First-principles data

When the Fe 2p XPS peak of hedenbergite (CaFeO6Si2) (reference: LaFePO, in space group 129) is calculated with r2SCAN, the initial-state core-level shift is 0.38 eV.
When the Zn 2p core level of Sr3ZnRhO6 (R-3c) (reference: zinc, in space group 194) is calculated with r2SCAN, the initial-state core-level shift is -2.84 eV.